Simulation summary

Calculations on KNiH9C2O10 (P-1, No. 2) with r2SCAN+U yield a C 2p orbital occupancy per atom of 1.4, a VBM-referenced center of mass of the occupied C 2p partial DOS of -6.04 eV, an O 2p orbital occupancy per atom of 4.9 and a VBM-referenced center of mass of the occupied O 2p partial DOS of -3.88 eV.
With r²SCAN, we obtain for Rh3CaGe7 (R-3c, No. 167) a Rh 4d orbital occupancy per atom of 8.4, a normalized first moment of the occupied Rh 4d projected density of states about EF of -2.91 eV, a Ge 4s orbital occupancy per atom of 1.5, a normalized first moment of the occupied Ge 4s projected density of states about EF of -8.41 eV, a Ge 4p orbital occupancy per atom of 2.6 and a normalized first moment of the occupied Ge 4p projected density of states about EF of -3.78 eV.
Calculations on FeIn3Ti2O10 (P21) with r2SCAN+U yield a Ti 3d orbital occupancy per atom of 1.9, a VBM-referenced center of mass of the occupied Ti 3d partial DOS of -3.38 eV, an O 2p orbital occupancy per atom of 5.0 and a VBM-referenced center of mass of the occupied O 2p partial DOS of -2.52 eV.
Calculations on La12Y3Sc (P4/mmm) with r²SCAN yield a Sc 3d orbital occupancy per atom of 1.5 and a normalized first moment of the occupied Sc 3d projected density of states about EF of -0.80 eV.